Calculated properties

compound  space group  theory  remark  result
AgPtPd2  R-3m  r2SCAN meta-GGA  -  magnetic transition temperature from mean-field theory (MFT) 162 K; ΘCW 162 K
MnW3P6O24  R3  r²SCAN+U  Some of its fitted couplings may be false, so none of these values can be relied on  magnetic transition temperature from mean-field theory (MFT) 11 K; ΘCW 11 K
RhVAs  Pnma  r2SCAN meta-GGA  -  magnetic transition temperature from mean-field theory (MFT) 892 K; ΘCW -888 K; bandwidth of spin-wave excitations 234 meV; spin-wave velocity vsw (maximum) 77 km s⁻¹
PdAgCl6  C2/c  r²SCAN+rVV10  -  magnetic transition temperature from mean-field theory (MFT) 53 K; ΘCW -46 K; bandwidth of spin-wave excitations 29 meV